DFT results

HSE06 + SOC gives BaCaAg2P2 (P-3m1, trigonal) an intrinsic Seebeck coefficient at 300 K with DOS scattering of 896 μV/K, an intrinsic Seebeck coefficient at 600 K with DOS scattering of 479 μV/K and an intrinsic Seebeck coefficient at 900 K with DOS scattering of 335 μV/K.
HSE06 predicts that Ta5Al (C2/m) (at 3 GPa) has a DOS within ~0.2 eV of EF of 0.551 states/eV per atom.
r2SCAN predicts that SrSi6 (Cmcm) has an elastic stiffness constant C11 of 159 GPa, an elastic stiffness constant C12 of 67.3 GPa, an elastic stiffness constant C13 of 42.6 GPa, an elastic stiffness constant C22 of 166 GPa, an elastic stiffness constant C23 of 32.1 GPa and an elastic stiffness constant C33 of 133 GPa.
r2SCAN gives BiSc6Se5 (C2/m, monoclinic) an electron occupation of the 4p subshell per selenium atom of 4.7 and a band center ε_4p − EF of occupied Se states of -5.22 eV.
HSE06 gives a (110)-oriented LaMoO4F surface (C2/m, monoclinic) (top layer F, then O, from the bulk band edges) a surface ionization potential of 9.59 eV.
r2SCAN predicts that Ag2HfF8 (P-3m1, trigonal) has a m* of holes parallel to the (001) plane of 22 m_e and an effective hole mass along the crystallographic c axis of 0.21 m_e.
r2SCAN gives the (101) surface of Ba3Ge2N2 (P21/m) a surface energy per unit area of 0.66 J/m2.
r2SCAN+DMFT at 600 K with a fixed double counting predicts that Hf3V8Cr (P3m1, trigonal) has a magnetic-ion character at the poorer band edge in DMFT, set to 0 if gapless or if a wide band determines the gap of 0.00 %.
r2SCAN gives Bi2Nb3S6 (P63/mcm, hexagonal) a D(EF) of 0.34 per eV per atom.
r2SCAN gives NaNp2F8 (P-1) a local magnetic moment on Np of 3.05 μB.
rVV10 gives ZrTa3Si4Te4 (I4mm, tetragonal) ((001) in-plane biaxial strain of +2.4%) a lowest optical phonon frequency at Γ (imaginary shown as negative) of 65.36 cm^-1.
AK13 gives CaCdF4 (Pmmn, orthorhombic) (2/2 SL) a ⟨ε∞⟩ of 2.223 and a static refractive index n(0) averaged over directions of 1.491.
PBEsol gives ScHf3Nb2 (P-62m, hexagonal) a lowest optical phonon frequency at Γ (imaginary shown as negative) of 55.10 cm^-1.
r2SCAN+rVV10 gives (NH4)2PdCl6 (P21/c, monoclinic) an electron occupation of the 3p subshell per chlorine atom of 5.4 and an occupied Cl 3p band center relative to the valence band maximum of -1.49 eV.
r2SCAN predicts that MnAuGa (Immm, orthorhombic) has an average atomic basin volume of manganese from Bader analysis of 12.3 Å³, an average atomic basin volume of gold from Bader analysis of 21.9 Å³ and an average atomic basin volume of gallium from Bader analysis of 14.6 Å³.
r2SCAN gives SrTaSbO6 (P-31c, trigonal) a temperature derivative of the valence band maximum energy at 300 K without thermal expansion of 0.61 meV/K, a zero-point renormalization of the valence band maximum at fixed lattice parameters of 357 meV and a phonon-induced shift of the valence band top at T = 300 K in a fixed cell of 471 meV.